Calculated properties

| Formula | Symmetry | System | Theory | Remark | Result |
|---|---|---|---|---|---|
| hafnium pyroarsenate | P2_1/c | nitrogen on the oxygen site (N_O), at (0.46, 0.07, 0.36) on a 4e lattice site | r2SCAN with HSE06 band edges | further charges may be stable | zero-phonon energy for electron capture at a centre of charge 0 3.17 eV; Franck–Condon relaxation energy on electron trapping by the 0 charge state 1.30 eV; mean phonon energy Eph for capture of an electron by the 0 charge state 63 meV; lower bound on the Huang–Rhys factor S for electron capture in charge state 0 20.4; PL peak position for radiative electron capture by the 0 charge state 1.87 eV |
| silver gallium ditelluride | I-42d | tellurium-on-gallium antisite (Te_Ga) | r2SCAN+rVV10 with HSE06 band edges | - | ZPL for capture of a valence-band hole (initial charge state -1) 0.65 eV; relaxation energy for hole capture in charge state -1 0.21 eV; peak photon energy emitted if hole capture by the -1 charge state is radiative 0.44 eV; photoluminescence linewidth at 300 K for recombination of a valence-band hole with the defect in charge state -1 0.25 eV |
| β-hafnium molybdate | C2/c | hydrogen interstitial defect (H_i) | r2SCAN with HSE06 band edges | - | ZPL for capture of a valence-band hole (initial charge state 0) 3.29 eV; relaxation energy for hole capture in charge state 0 0.89 eV; peak photon energy emitted if hole capture by the 0 charge state is radiative 2.40 eV; photoluminescence linewidth at 300 K for recombination of a valence-band hole with the defect in charge state 0 0.64 eV |
| Bi2CuSbO6 | P2_1/c | tin on the bismuth site (Sn_Bi) | r2SCAN with HSE06 band edges | - | zero-phonon energy for electron capture at a centre of charge 0 1.70 eV; Franck–Condon relaxation energy on electron trapping by the 0 charge state 0.90 eV; mean phonon energy Eph for capture of an electron by the 0 charge state 44 meV; classical ΔEb for nonradiative electron capture at charge 0 0.18 eV; PL peak position for radiative electron capture by the 0 charge state 0.80 eV; emission bandwidth at 300 K for electron capture by a center of charge 0 0.56 eV |
| Bi2WO4(TeO3)2 | C2/c | lead on the bismuth site (Pb_Bi) | r2SCAN+rVV10 with HSE06 band edges | further charges may be stable | zero-phonon energy for electron capture at a centre of charge 0 3.06 eV; Franck–Condon relaxation energy on electron trapping by the 0 charge state 0.71 eV; mean phonon energy Eph for capture of an electron by the 0 charge state 59 meV; lower bound on the Huang–Rhys factor S for electron capture in charge state 0 12.0; classical ΔEb for nonradiative electron capture at charge 0 1.96 eV; PL peak position for radiative electron capture by the 0 charge state 2.36 eV |
| magnesium selenate | Pnma | copper on the magnesium site (Cu_Mg) | r2SCAN with HSE06 band edges | further charges may be stable | ZPL for capture of a valence-band hole (initial charge state -1) 4.16 eV; relaxation energy for hole capture in charge state -1 0.71 eV; average phonon energy for hole capture in charge state -1 75 meV; lower bound on the Huang–Rhys factor S for hole capture in charge state -1 9.5; classical nonradiative hole-trapping barrier (defect charge -1 before capture) 4.18 eV; peak photon energy emitted if hole capture by the -1 charge state is radiative 3.45 eV |
| LiPrO2 | P2_1/c | magnesium on the praseodymium site (Mg_Pr) | r2SCAN with HSE06 band edges | - | zero-phonon energy for electron capture at a centre of charge 0 4.13 eV; Franck–Condon relaxation energy on electron trapping by the 0 charge state 1.33 eV; mean phonon energy Eph for capture of an electron by the 0 charge state 53 meV; lower bound on the Huang–Rhys factor S for electron capture in charge state 0 25.0; classical ΔEb for nonradiative electron capture at charge 0 1.48 eV; PL peak position for radiative electron capture by the 0 charge state 2.80 eV |
| Sc11Nb3O24 | P1 | nitrogen on the oxygen site (N_O), 1a site at (0.44, 0.84, 0.76) | r2SCAN with HSE06 band edges | - | zero-phonon energy for electron capture at a centre of charge 0 3.23 eV; Franck–Condon relaxation energy on electron trapping by the 0 charge state 1.25 eV; mean phonon energy Eph for capture of an electron by the 0 charge state 64 meV; lower bound on the Huang–Rhys factor S for electron capture in charge state 0 19.4; PL peak position for radiative electron capture by the 0 charge state 1.98 eV |
| Sr3Al3Ge2SbO14 | P321 | Al vacancy | r2SCAN with HSE06 band edges | - | zero-phonon energy for electron capture at a centre of charge -2 2.26 eV; Franck–Condon relaxation energy on electron trapping by the -2 charge state 1.49 eV; mean phonon energy Eph for capture of an electron by the -2 charge state 53 meV; lower bound on the Huang–Rhys factor S for electron capture in charge state -2 28.0; classical ΔEb for nonradiative electron capture at charge -2 0.10 eV; PL peak position for radiative electron capture by the -2 charge state 0.77 eV |
| zinc blende magnesium selenide | F-43m | interstitial selenium (Se_i) | r2SCAN+rVV10 with HSE06 band edges | - | zero-phonon energy for electron capture at a centre of charge +1 2.99 eV; Franck–Condon relaxation energy on electron trapping by the +1 charge state 0.42 eV; mean phonon energy Eph for capture of an electron by the +1 charge state 33 meV; lower bound on the Huang–Rhys factor S for electron capture in charge state +1 12.7; classical ΔEb for nonradiative electron capture at charge +1 3.92 eV; PL peak position for radiative electron capture by the +1 charge state 2.57 eV |
| Sr2TbAlSe5 | Cmc2_1 | magnesium on the aluminum site (Mg_Al) | r2SCAN+rVV10 with HSE06 band edges | - | zero-phonon energy for electron capture at a centre of charge 0 1.90 eV; Franck–Condon relaxation energy on electron trapping by the 0 charge state 0.85 eV; mean phonon energy Eph for capture of an electron by the 0 charge state 18 meV; lower bound on the Huang–Rhys factor S for electron capture in charge state 0 46.3; classical ΔEb for nonradiative electron capture at charge 0 0.32 eV; PL peak position for radiative electron capture by the 0 charge state 1.05 eV |
| holmium orthotantalate | C2/c | fluorine on the oxygen site (F_O), Wyckoff site 8f, x = 0.16, y = 0.29, z = 0.66 | r2SCAN with HSE06 band edges | - | ZPL for capture of a valence-band hole (initial charge state 0) 4.39 eV; relaxation energy for hole capture in charge state 0 1.00 eV; average phonon energy for hole capture in charge state 0 74 meV; lower bound on the Huang–Rhys factor S for hole capture in charge state 0 13.6; classical nonradiative hole-trapping barrier (defect charge 0 before capture) 2.85 eV; peak photon energy emitted if hole capture by the 0 charge state is radiative 3.38 eV |
| CaAg2O4 | I4_1/a | interstitial oxygen (O_i) | r2SCAN with HSE06 band edges | - | zero-phonon energy for electron capture at a centre of charge +1 1.61 eV; Franck–Condon relaxation energy on electron trapping by the +1 charge state 0.20 eV; mean phonon energy Eph for capture of an electron by the +1 charge state 52 meV; lower bound on the Huang–Rhys factor S for electron capture in charge state +1 3.7; classical ΔEb for nonradiative electron capture at charge +1 2.54 eV; PL peak position for radiative electron capture by the +1 charge state 1.41 eV |
| SrMgNiH4 | P213 | Sr vacancy | r2SCAN with HSE06 band edges | - | zero-phonon energy for electron capture at a centre of charge -1 1.65 eV; Franck–Condon relaxation energy on electron trapping by the -1 charge state 0.48 eV; mean phonon energy Eph for capture of an electron by the -1 charge state 46 meV; PL peak position for radiative electron capture by the -1 charge state 1.16 eV |
| wurtzite boron monophosphide | P6_3mc | interstitial phosphorus (P_i) | r2SCAN with HSE06 band edges | - | zero-phonon energy for electron capture at a centre of charge 0 0.86 eV; Franck–Condon relaxation energy on electron trapping by the 0 charge state 0.59 eV; mean phonon energy Eph for capture of an electron by the 0 charge state 36 meV; lower bound on the Huang–Rhys factor S for electron capture in charge state 0 16.3; classical ΔEb for nonradiative electron capture at charge 0 0.03 eV |
| kyawthuite (bismuth antimonate) | C2/c | interstitial oxygen (O_i) | r2SCAN with HSE06 band edges | - | ZPL for capture of a valence-band hole (initial charge state -2) 2.34 eV; relaxation energy for hole capture in charge state -2 1.19 eV; average phonon energy for hole capture in charge state -2 30 meV; lower bound on the Huang–Rhys factor S for hole capture in charge state -2 39.3; classical nonradiative hole-trapping barrier (defect charge -2 before capture) 0.28 eV; peak photon energy emitted if hole capture by the -2 charge state is radiative 1.16 eV |
| monoclinic yttrium sesquioxide | - | vacancy on the oxygen sublattice (V_O), lattice site 4i, frac. coords [0.03, 0, 0.66] | r2SCAN with HSE06 band edges | further charges may be stable | ZPL for capture of a valence-band hole (initial charge state +1) 3.69 eV; average phonon energy for hole capture in charge state +1 44 meV; peak photon energy emitted if hole capture by the +1 charge state is radiative 2.33 eV |
| tetragonal yttrium orthoniobate | I4_1/a | fluorine on the oxygen site (F_O) | r2SCAN with HSE06 band edges | - | ZPL for capture of a valence-band hole (initial charge state 0) 4.12 eV; relaxation energy for hole capture in charge state 0 0.98 eV; average phonon energy for hole capture in charge state 0 73 meV; peak photon energy emitted if hole capture by the 0 charge state is radiative 3.14 eV; photoluminescence linewidth at 300 K for recombination of a valence-band hole with the defect in charge state 0 0.67 eV |
| gallium monoarsenide | - | ruthenium interstitial defect (Ru_i) | DD-RSH-CAM | - | zero-phonon energy for electron capture at a centre of charge +2 1.27 eV; Franck–Condon relaxation energy on electron trapping by the +2 charge state 0.19 eV; mean phonon energy Eph for capture of an electron by the +2 charge state 21 meV; lower bound on the Huang–Rhys factor S for electron capture in charge state +2 9.3; classical ΔEb for nonradiative electron capture at charge +2 1.50 eV; PL peak position for radiative electron capture by the +2 charge state 1.08 eV |
| RhSF | P3m1 | interstitial rhodium (Rh_i) | r2SCAN+rVV10 with HSE06 band edges | - | zero-phonon energy for electron capture at a centre of charge +2 1.17 eV; Franck–Condon relaxation energy on electron trapping by the +2 charge state 0.10 eV; PL peak position for radiative electron capture by the +2 charge state 1.07 eV; emission bandwidth at 300 K for electron capture by a center of charge +2 0.17 eV |
| hexagonal InGaO3 | - | nitrogen on the oxygen site (N_O), 2b (0, 0, 0.25) | HSE06 hybrid DFT | - | ZPL for capture of a valence-band hole (initial charge state -1) 2.73 eV; relaxation energy for hole capture in charge state -1 1.46 eV; average phonon energy for hole capture in charge state -1 46 meV; lower bound on the Huang–Rhys factor S for hole capture in charge state -1 31.8; classical nonradiative hole-trapping barrier (defect charge -1 before capture) 0.27 eV; peak photon energy emitted if hole capture by the -1 charge state is radiative 1.27 eV |
| Mg3(BO3)F3 | P6_3/m | silicon on the boron site (Si_B) | r2SCAN with HSE06 band edges | - | ZPL for capture of a valence-band hole (initial charge state 0) 4.07 eV; relaxation energy for hole capture in charge state 0 2.01 eV; average phonon energy for hole capture in charge state 0 78 meV; lower bound on the Huang–Rhys factor S for hole capture in charge state 0 25.6; classical nonradiative hole-trapping barrier (defect charge 0 before capture) 0.53 eV; peak photon energy emitted if hole capture by the 0 charge state is radiative 2.06 eV |
| Cu2GeS3 | Imm2 | interstitial Ge | r2SCAN with HSE06 band edges | further charges may be stable | zero-phonon energy for electron capture at a centre of charge +2 0.39 eV; Franck–Condon relaxation energy on electron trapping by the +2 charge state 0.21 eV; mean phonon energy Eph for capture of an electron by the +2 charge state 24 meV; lower bound on the Huang–Rhys factor S for electron capture in charge state +2 8.7; classical ΔEb for nonradiative electron capture at charge +2 0.04 eV |
| InAsS3 | Pnma | interstitial sulfur (S_i) | r2SCAN+rVV10 with HSE06 band edges | further charges may be stable | zero-phonon energy for electron capture at a centre of charge +1 0.97 eV; Franck–Condon relaxation energy on electron trapping by the +1 charge state 0.33 eV; mean phonon energy Eph for capture of an electron by the +1 charge state 34 meV; lower bound on the Huang–Rhys factor S for electron capture in charge state +1 9.6; classical ΔEb for nonradiative electron capture at charge +1 0.32 eV; PL peak position for radiative electron capture by the +1 charge state 0.65 eV |
| Tl2GeSe3 | P-1 | germanium-on-selenium antisite (Ge_Se), lattice site 2i, frac. coords [0.48, 0.6, 0.74] | r2SCAN+rVV10 with HSE06 band edges | further charges may be stable | zero-phonon energy for electron capture at a centre of charge +1 0.89 eV; Franck–Condon relaxation energy on electron trapping by the +1 charge state 0.25 eV; mean phonon energy Eph for capture of an electron by the +1 charge state 14 meV; lower bound on the Huang–Rhys factor S for electron capture in charge state +1 18.2; classical ΔEb for nonradiative electron capture at charge +1 0.41 eV; PL peak position for radiative electron capture by the +1 charge state 0.64 eV |
| X1 phase yttrium oxyorthosilicate | - | zirconium on the yttrium site (Zr_Y), at (0.03, 0.13, 0.23) on a 4e lattice site | r2SCAN with HSE06 band edges | - | ZPL for capture of a valence-band hole (initial charge state 0) 5.20 eV; relaxation energy for hole capture in charge state 0 1.20 eV; average phonon energy for hole capture in charge state 0 65 meV; lower bound on the Huang–Rhys factor S for hole capture in charge state 0 18.5; classical nonradiative hole-trapping barrier (defect charge 0 before capture) 3.36 eV; peak photon energy emitted if hole capture by the 0 charge state is radiative 4.01 eV |
| La2Ag2O2TeSe | P4mm | vacancy on the oxygen sublattice (V_O) | r2SCAN with HSE06 band edges | further charges may be stable | zero-phonon energy for electron capture at a centre of charge +2 1.19 eV; Franck–Condon relaxation energy on electron trapping by the +2 charge state 0.52 eV; mean phonon energy Eph for capture of an electron by the +2 charge state 28 meV; lower bound on the Huang–Rhys factor S for electron capture in charge state +2 18.4; classical ΔEb for nonradiative electron capture at charge +2 0.22 eV; PL peak position for radiative electron capture by the +2 charge state 0.68 eV |
| Ca2BiVO6 | Cmc2_1 | fluorine on the oxygen site (F_O), 8b (0.15, 0.5, 0.75) | r2SCAN with HSE06 band edges | further charges may be stable | ZPL for capture of a valence-band hole (initial charge state 0) 2.97 eV; relaxation energy for hole capture in charge state 0 0.94 eV; average phonon energy for hole capture in charge state 0 77 meV; lower bound on the Huang–Rhys factor S for hole capture in charge state 0 12.2; classical nonradiative hole-trapping barrier (defect charge 0 before capture) 1.09 eV; peak photon energy emitted if hole capture by the 0 charge state is radiative 2.03 eV |
| 2H-molybdenum sulfoselenide | P6_3mc | interstitial sulfur (S_i) | r2SCAN+rVV10 with HSE06 band edges | further charges may be stable | ZPL for capture of a valence-band hole (initial charge state -2) 0.96 eV; relaxation energy for hole capture in charge state -2 0.13 eV; average phonon energy for hole capture in charge state -2 16 meV; classical nonradiative hole-trapping barrier (defect charge -2 before capture) 1.29 eV; peak photon energy emitted if hole capture by the -2 charge state is radiative 0.83 eV; photoluminescence linewidth at 300 K for recombination of a valence-band hole with the defect in charge state -2 0.20 eV |
| SrLaGaO4 | I4mm | O vacancy, site 4b at 0 0.5 0.15 | r2SCAN with HSE06 band edges | further charges may be stable | ZPL for capture of a valence-band hole (initial charge state +1) 3.16 eV; average phonon energy for hole capture in charge state +1 50 meV; peak photon energy emitted if hole capture by the +1 charge state is radiative 2.09 eV |
| Ca3Zn3Te2O12 | Ia-3d | F on O's site | r2SCAN with HSE06 band edges | further charges may be stable | ZPL for capture of a valence-band hole (initial charge state -1) 3.31 eV; relaxation energy for hole capture in charge state -1 1.09 eV; average phonon energy for hole capture in charge state -1 57 meV; lower bound on the Huang–Rhys factor S for hole capture in charge state -1 19.1; classical nonradiative hole-trapping barrier (defect charge -1 before capture) 1.13 eV; peak photon energy emitted if hole capture by the -1 charge state is radiative 2.22 eV |
| α-trisilicon tetranitride | P31c | yttrium on the silicon site (Y_Si), crystallographic site 6c, frac. coords. [0.08, 0.51, 0] | r2SCAN with HSE06 band edges | - | zero-phonon energy for electron capture at a centre of charge 0 4.36 eV; Franck–Condon relaxation energy on electron trapping by the 0 charge state 1.57 eV; PL peak position for radiative electron capture by the 0 charge state 2.80 eV; emission bandwidth at 300 K for electron capture by a center of charge 0 0.83 eV |